Computed values

| Crystal | Space group | Functional | Remark | Result |
|---|---|---|---|---|
| ZnAlAsSe | Pmm2, orthorhombic | r2SCAN | - | magnetic moment 0.00 μB per atom |
| Ca$_2$Lu$_2$O$_5$ | P4/mmm, tetragonal | SOGGA | without LO-TO splitting | top zone-centre optical mode 747 cm-1 |